r²SCAN with HSE06 band edges gives gallium-site vanadium in CuAu-ordered Ga0.5Al0.5N (P-4m2) (Δμ at the growth limit of lowest defect ΔHf) a defect formation energy of the +2 charge state for EF at the valence band edge of -2.33 eV, a defect formation energy of the +1 charge state for EF at the valence band edge of -0.76 eV, a defect formation energy of the 0 charge state for EF at the valence band edge of 1.62 eV and a defect formation energy of the -1 charge state for EF at the valence band edge of 6.07 eV.
r²SCAN with HSE06 band edges gives a Si_{Al} center in B3 AlP (Δμ at the growth limit of lowest defect ΔHf) (remark: further charges may be stable) a defect formation energy of the +1 charge state for EF at the valence band edge of -1.26 eV.
r²SCAN+rVV10 with HSE06 band edges gives a Te_{i} center in ordered Mg0.2Cd0.8Te (R3m) (Δμ at the growth limit of lowest defect ΔHf) a defect formation energy of the +2 charge state for EF at the valence band edge of 1.48 eV, a defect formation energy of the +1 charge state for EF at the valence band edge of 1.58 eV, a defect formation energy of the 0 charge state for EF at the valence band edge of 1.71 eV, a defect formation energy of the -1 charge state for EF at the valence band edge of 3.86 eV and a defect formation energy of the -2 charge state for EF at the valence band edge of 5.75 eV.
r²SCAN+rVV10 with HSE06 band edges gives an O_{Cl} center in tetragonal BiOCl (P4/nmm) (Δμ at the growth limit of lowest defect ΔHf) a defect formation energy of the +3 charge state for EF at the valence band edge of 0.11 eV, a defect formation energy of the +2 charge state for EF at the valence band edge of 0.32 eV, a defect formation energy of the +1 charge state for EF at the valence band edge of 0.98 eV, a defect formation energy of the 0 charge state for EF at the valence band edge of 1.77 eV and a defect formation energy of the -1 charge state for EF at the valence band edge of 2.84 eV.
r²SCAN+rVV10 with HSE06 band edges gives a Si_{Ga} center in ordered Ga0.8Al0.2Sb (R3m) (Wyckoff site 3a, (x, y, z) = (0, 0, 0.6), atomic chemical potentials minimizing the defect formation energy) a defect formation energy of the +1 charge state for EF at the valence band edge of 0.30 eV, a defect formation energy of the 0 charge state for EF at the valence band edge of 1.26 eV and a defect formation energy of the -1 charge state for EF at the valence band edge of 2.61 eV.
r²SCAN with HSE06 band edges predicts that a Sb_{i} center in AgSbF6 (Ia-3) (Δμ at the growth limit of lowest defect ΔHf) (remark: further charges may be stable) has a defect formation energy of the +3 charge state for EF at the valence band edge of -2.48 eV and a defect formation energy of the +1 charge state for EF at the valence band edge of -0.85 eV.
r²SCAN with HSE06 band edges predicts that a V_{Ca} center in Ca2CuZn2P3 (P63/mmc) (Δμ at the growth limit of lowest defect ΔHf) (remark: further charges may be stable) has a defect formation energy of the -2 charge state for EF at the valence band edge of 1.08 eV.
r²SCAN with HSE06 band edges predicts that a Mg_{Sr} center in SrMg2N2 (P-3m1) (Δμ at the growth limit of lowest defect ΔHf) has a defect formation energy of the +2 charge state for EF at the valence band edge of 2.20 eV, a defect formation energy of the 0 charge state for EF at the valence band edge of 1.31 eV and a defect formation energy of the -1 charge state for EF at the valence band edge of 4.68 eV.
r²SCAN+rVV10 with HSE06 band edges gives As on Te's site in Al2Te5 (C2/m) (site 4i at 0.41 0 0.12, in the growth that favours it most) a defect formation energy of the 0 charge state for EF at the valence band edge of 1.09 eV and a defect formation energy of the -1 charge state for EF at the valence band edge of 1.14 eV.
r²SCAN with HSE06 band edges gives interstitial Ti in ZrTiO4 (P2/c) (in the growth that favours it most) (remark: further charges may be stable) a defect formation energy of the +4 charge state for EF at the valence band edge of -10.90 eV, a defect formation energy of the +3 charge state for EF at the valence band edge of -7.69 eV, a defect formation energy of the +2 charge state for EF at the valence band edge of -4.26 eV and a defect formation energy of the 0 charge state for EF at the valence band edge of 3.25 eV.
r²SCAN with HSE06 band edges gives a Sb_{Cd} center in K3Cd2SbO6 (C2/m) (Δμ at the growth limit of lowest defect ΔHf) (remark: further charges may be stable) a defect formation energy of the +3 charge state for EF at the valence band edge of -5.09 eV and a defect formation energy of the +2 charge state for EF at the valence band edge of -2.95 eV.
r²SCAN with HSE06 band edges gives interstitial F in Y(SeO3)F (P21/m) (in the growth that favours it most) a defect formation energy of the 0 charge state for EF at the valence band edge of 1.49 eV and a defect formation energy of the -1 charge state for EF at the valence band edge of 2.76 eV.